crystal	space group	functional	result
V12Au3Al	Pmmm	r²SCAN	orbital-resolved DOS at EF for V 3d (eV⁻¹ per V atom) 1.14; orbital-resolved DOS at EF for Au 5d (eV⁻¹ per Au atom) 0.19; orbital-resolved DOS at EF for Al 3p (eV⁻¹ per Al atom) 0.19
Ag7Ga2	P-31m	r²SCAN	orbital-resolved DOS at EF for Ag 4d (eV⁻¹ per Ag atom) 0.050; orbital-resolved DOS at EF for Ga 4s (eV⁻¹ per Ga atom) 0.11; orbital-resolved DOS at EF for Ga 4p (eV⁻¹ per Ga atom) 0.52
Y8Te4SeS3	R-3m	r2SCAN+rVV10	orbital-resolved DOS at EF for Y 4d (eV⁻¹ per Y atom) 0.53; orbital-resolved DOS at EF for Te 5s (eV⁻¹ per Te atom) 0.004; orbital-resolved DOS at EF for Te 5p (eV⁻¹ per Te atom) 0.060; orbital-resolved DOS at EF for Se 4p (eV⁻¹ per Se atom) 0.027; orbital-resolved DOS at EF for S 3p (eV⁻¹ per S atom) 0.025
BaBi2	C2/m	r2SCAN+rVV10	orbital-resolved DOS at EF for Ba 5d (eV⁻¹ per Ba atom) 0.26; orbital-resolved DOS at EF for Bi 6s (eV⁻¹ per Bi atom) 0.034; orbital-resolved DOS at EF for Bi 6p (eV⁻¹ per Bi atom) 0.51
Mg4ZnSn	R-3m	r²SCAN	orbital-resolved DOS at EF for Zn 3d (eV⁻¹ per Zn atom) 0.002; orbital-resolved DOS at EF for Sn 5s (eV⁻¹ per Sn atom) 0.023; orbital-resolved DOS at EF for Sn 5p (eV⁻¹ per Sn atom) 0.52
PdCu14Si	Amm2	r²SCAN	orbital-resolved DOS at EF for Pd 4d (eV⁻¹ per Pd atom) 0.25; orbital-resolved DOS at EF for Cu 3d (eV⁻¹ per Cu atom) 0.11; orbital-resolved DOS at EF for Si 3p (eV⁻¹ per Si atom) 0.53
La2AuGa12	P4/nbm	r²SCAN	orbital-resolved DOS at EF for La 5d (eV⁻¹ per La atom) 0.41; orbital-resolved DOS at EF for La 4f (eV⁻¹ per La atom) 0.14; orbital-resolved DOS at EF for Au 5d (eV⁻¹ per Au atom) 0.069; orbital-resolved DOS at EF for Ga 4s (eV⁻¹ per Ga atom) 0.061; orbital-resolved DOS at EF for Ga 4p (eV⁻¹ per Ga atom) 0.17
Ba2AuAl4Si3	P-4m2	r²SCAN	orbital-resolved DOS at EF for Ba 5d (eV⁻¹ per Ba atom) 0.32; orbital-resolved DOS at EF for Au 5d (eV⁻¹ per Au atom) 0.060; orbital-resolved DOS at EF for Al 3p (eV⁻¹ per Al atom) 0.23; orbital-resolved DOS at EF for Si 3p (eV⁻¹ per Si atom) 0.13
Co2Ni	Immm	r²SCAN	orbital-resolved DOS at EF for Co 3d (eV⁻¹ per Co atom) 0.99; orbital-resolved DOS at EF for Ni 3d (eV⁻¹ per Ni atom) 0.91
Cs5Au2HCl	Cmcm	r2SCAN+rVV10	orbital-resolved DOS at EF for Au 5d (eV⁻¹ per Au atom) 0.006; orbital-resolved DOS at EF for H 1s (eV⁻¹ per H atom) 0.051; orbital-resolved DOS at EF for Cl 3p (eV⁻¹ per Cl atom) 0.028
K6O3Cl	P21/m	r2SCAN+rVV10	orbital-resolved DOS at EF for O 2p (eV⁻¹ per O atom) 1.94; orbital-resolved DOS at EF for Cl 3p (eV⁻¹ per Cl atom) 0.007
K8CaTe6	I-42m	r2SCAN+rVV10	orbital-resolved DOS at EF for Ca 3d (eV⁻¹ per Ca atom) 0.072; orbital-resolved DOS at EF for Te 5s (eV⁻¹ per Te atom) 0.001; orbital-resolved DOS at EF for Te 5p (eV⁻¹ per Te atom) 0.65